{"formula": "Y2BiO2", "sg": "I4/mmm, no. 139", "xc": "r²SCAN", "electric field gradient Vzz at Y [×10²¹ V/m²]": 5.46, "EFG asymmetry (Y)": 0.00, "electric field gradient Vzz at Bi [×10²¹ V/m²]": -81.6, "EFG asymmetry (Bi)": 0.00, "absolute value of eQV_zz/h at the bismuth nucleus [MHz]": 832, "maximum bismuth nuclear quadrupole resonance (NQR) frequency [MHz]": 139}
{"formula": "BaAg10In2", "sg": "Fmmm, no. 69", "xc": "r²SCAN", "⟨ε2^inter⟩ (800–2500 nm)": 57}
{"formula": "ordered Cd0.625Hg0.375S", "sg": "P3m1, no. 156", "case": "P3m1 ordering, 38% unlike pairs", "xc": "TPSS", "calculated VBM–CBM gap [eV]": 0.50}
{"formula": "Cd6ZnSe3Te4", "sg": "R3m, no. 160", "xc": "HSE06", "crystal density [g/cm^3]": 5.578, "mean NN distance [Å]": 2.691, "lattice parameter a [Å]": 4.470, "lattice parameter c [Å]": 76.76, "average of the 4 shortest interatomic distances from the Zn site [Å]": 2.650}
{"formula": "Rb2KWF6", "sg": "Fm-3m, no. 225", "xc": "r²SCAN+U", "occupation n_4p per Rb atom": 6.0, "occupied Rb 4p band centre relative to the VBM [eV]": -11.21, "occupation n_3p per K atom": 6.0, "occupied K 3p band centre relative to the VBM [eV]": -12.71, "occupation n_5d per W atom": 3.8, "occupied W 5d band centre relative to the VBM [eV]": -2.53}
{"formula": "ZrWN2", "sg": "P-6, no. 174", "xc": "r²SCAN", "cell volume per atom [Å3/atom]": 11.8}
{"formula": "RbTl2NbBr8", "sg": "P2/m, no. 10", "xc": "r²SCAN with spin–orbit coupling", "VB spin splitting [meV]": 0.00, "valence-band spin-splitting constant [eV Å]": 0.00, "conduction-electron spin splitting [meV]": 0.00, "CB spin-splitting coefficient α [eV Å]": 0.00}
{"formula": "Ag2Bi2S3Se", "sg": "C2, no. 5", "xc": "r²SCAN", "min. optical phonon freq. at Γ (imag. as negative) [cm-1]": -39.66}
{"formula": "AgNi2I6", "sg": "P-31m, no. 162", "xc": "r²SCAN+U+rVV10", "dNN(Ni–I) [Å]": 2.76, "dNN(Ag–I) [Å]": 2.91}
{"formula": "GeSb2Te4", "sg": "R3m", "xc": "HSE06 with spin–orbit coupling", "undoped thermopower at 300 K with ∇T along a [uV/K]": 0, "undoped thermopower at 600 K with ∇T along a [uV/K]": 3, "undoped thermopower at 900 K with ∇T along a [uV/K]": 2, "intrinsic Seebeck coefficient along the c axis at 300 K [uV/K]": 89, "intrinsic Seebeck coefficient along the c axis at 600 K [uV/K]": 106, "intrinsic Seebeck coefficient along the c axis at 900 K [uV/K]": 100}
{"formula": "SrMnF5", "sg": "C2/c, no. 15", "xc": "r²SCAN+U", "electric field gradient Vzz at Sr [×10²¹ V/m²]": -2.78, "EFG asymmetry (Sr)": 0.23, "absolute value of eQV_zz/h at the strontium nucleus [MHz]": 20.5, "maximum strontium nuclear quadrupole resonance (NQR) frequency [MHz]": 3.40, "electric field gradient Vzz at Mn [×10²¹ V/m²]": -5.71, "EFG asymmetry (Mn)": 0.75}
{"formula": "ordered Ga0.5Al0.5P", "sg": "R3m, no. 160", "xc": "r²SCAN", "E_f [eV atom⁻¹]": -0.63}
{"formula": "Pd8PtAl2", "sg": "C2/m, no. 12", "xc": "r²SCAN", "imaginary part of the interband dielectric function at 3 eV": 10, "imaginary part of the interband dielectric function at 5 eV": 4.9}
{"formula": "CsErS2", "sg": "R-3m, no. 166", "case": "+2.4% (0001) biaxial strain", "xc": "PBEsol", "εzz (z normal to the (0001) plane) [%]": -1.443}
{"formula": "Y3CuSnSe7", "sg": "P63, no. 173", "xc": "r²SCAN", "electric field gradient Vzz at Sn [×10²¹ V/m²]": -2.08, "EFG asymmetry (Sn)": 0.00}
{"formula": "WPdNi6", "sg": "P4/mmm, no. 123", "case": "neutral Pd monovacancy, 32 atoms per supercell", "xc": "PBEsol", "density of states within about 0.4 eV of the Fermi energy [states/eV per atom]": 1.157, "spin polarization near EF [%]": -7.54, "net magnetic moment of the simulation cell (spin only) [μB]": 1.546, "largest on-site spin moment [μB]": 0.236}
{"formula": "Au2(Se2O5)(SeO3)2", "sg": "C2/c, no. 15", "case": "Cl replacing O, Wyckoff site 8f, x = 0.13, y = 0.05, z = 0.75", "xc": "DD-RSH-CAM", "remark": "further charges may be stable", "(+/0) CTL above the VBM [eV]": 2.63, "(+/0) CTL below the CBM [eV]": 1.59}
{"formula": "ordered ScSb0.5P0.5", "sg": "P63/mmc, no. 194", "xc": "r²SCAN", "imaginary part of the interband dielectric function at 3 eV": 16, "imaginary part of the interband dielectric function at 5 eV": 7.7}
{"formula": "amorphous Hf60Lu40 oxynitride with 50% N", "xc": "r²SCAN+rVV10", "remark": "a learned potential made the glass", "volumetric mass density [g/cm^3]": 9.80}
{"formula": "KTiF4", "sg": "Pnma", "xc": "r²SCAN+U shifted to the HSE06 gap", "direct absorption edge (α = 1 μm⁻¹) [eV]": 4.23, "calculated absorption onset relative to the band gap [eV]": 0.73, "direct absorption edge (α = 10 μm⁻¹) [eV]": 5.41, "direct absorption coefficient at 589 nm [per μm]": 0.00, "maximum theoretical PV efficiency for a 0.5-micrometer-thick absorber (direct absorption only) [%]": 0.1}
{"formula": "fcc Cu(111)/tetragonal AgGaS2(101)", "xc": "r²SCAN+rVV10", "d_min (film–substrate) [Å]": 2.29, "interface dipole potential [eV]": 0.211}
{"formula": "La3Zn2Al3", "sg": "Cmcm, no. 63", "xc": "r²SCAN", "reflectance at 450 nm [%]": 59, "reflectance at 550 nm [%]": 59, "reflectance at 633 nm [%]": 58, "reflectance at 650 nm [%]": 59}
{"formula": "Sr2MgZn6", "sg": "P-3m1, no. 164", "xc": "r²SCAN", "ħω_p [eV]": 5.03, "RMS Fermi velocity [×10⁵ m/s]": 6.52, "resistivity–mean free path product (ρλ) [×10⁻¹⁶ Ω m²]": 13.9, "min. plasma freq. [eV]": 4.44, "ħω_p (max) [eV]": 5.30, "ρλ product along the best axis [×10⁻¹⁶ Ω m²]": 13.0}
{"formula": "ordered In0.25Ga0.75N", "sg": "P3m1, no. 156", "xc": "r²SCAN", "longitudinal e_max [C/m2]": 0.74, "maximum longitudinal piezoelectric strain constant [pC/N]": 3.1, "maximum shear piezoelectric coefficient d [pC/N]": 5.8, "hydrostatic charge coefficient dh (absolute value) [pC/N]": 0.3, "maximum longitudinal piezoelectric voltage coefficient [mV m/N]": 31.4, "largest squared thickness coupling factor [%]": 1.5}
{"formula": "non-crystalline Ta2O5-TiO2 (molar ratio 42.9:57.1)", "xc": "r²SCAN+rVV10", "remark": "a learned potential made the glass", "volumetric mass density [g/cm^3]": 6.53}
{"formula": "Cs7Fe2O8", "sg": "P21/c", "xc": "r²SCAN+U", "E_hull [meV/atom]": 0.0, "crystal density [g/cm^3]": 4.87}
{"formula": "Rb3TlF6", "sg": "I4/mmm, no. 139", "xc": "r²SCAN shifted to the HSE06 gap", "long-wavelength refractive index": 1.44, "high-frequency relative permittivity": 2.07, "real refractive index (589 nm)": 1.45, "optical birefringence (λ → ∞)": 0.006, "birefringence value (Δn) at λ = 589 nm": 0.008, "V-number": 55}
{"formula": "KGa(CO3)2", "sg": "R-3, no. 148", "xc": "r²SCAN", "electric field gradient Vzz at K [×10²¹ V/m²]": -3.51, "EFG asymmetry (K)": 0.00, "absolute value of eQV_zz/h at the potassium nucleus [MHz]": 5.12, "maximum potassium nuclear quadrupole resonance (NQR) frequency [MHz]": 2.56, "electric field gradient Vzz at Ga [×10²¹ V/m²]": 0.96, "EFG asymmetry (Ga)": 0.00}
{"formula": "fcc Cu(111)/monoclinic Cu2GeSe3(010) stack", "xc": "r²SCAN+rVV10 with HSE06 band edges", "remark": "this method failed a lab check: a barrier's change between two metals on one substrate", "electron barrier height [eV]": -0.06, "hole barrier height [eV]": 0.54}
{"formula": "F-43m InAs(110) on I-42d CuGaSe2(101)", "xc": "r²SCAN+rVV10", "work of separation [J/m2]": 0.704, "d_min (film–substrate) [Å]": 2.29, "interface dipole potential [eV]": -0.166}
{"formula": "AgZnInS3", "sg": "Cm, no. 8", "xc": "GW (G0W0 from HSE06)", "calculated VBM–CBM gap [eV]": 1.85}
{"formula": "Sc2Si", "sg": "P-62m", "xc": "r²SCAN", "cell volume per atom [Å3/atom]": 20.2}